C₁₀H₉N₃ in P1̄, no. 2 was studied in r²SCAN+rVV10, where its me* equals 5.10 m0.

Lu₂Cu₂SrPbS₆ in Amm2, no. 38 (uniaxial strain ∥ [100]: +1.5%, transverse dimensions constant) was studied in GGA-PBEsol, where its me* equals 0.62 m0.